First-principles data

GdFeO3-type BaZrS3
functional: r²SCAN
unit cell volume (20 atoms): 495.6 Å³

HfCoNiSi2 in I-4m2, No. 119
functional: PET-OMat-S (machine-learned potential)
unit-cell volume: 134.4 Å³
number of formula units Z: 2